First-principles data

| Compound | Space group | Method | Magnetic ions' share of the states at the poorer edge of the gap by DMFT, taken as 0 if there is no gap or a wide band sets it [%] | Electronic heat capacity coefficient by DMFT [mJ/(mol K²)] |
|---|---|---|---|---|
| Y3RhGe2 | No. 62 | PBEsol+DMFT at 600 K with a fixed double counting | 0.00 | 9.84 |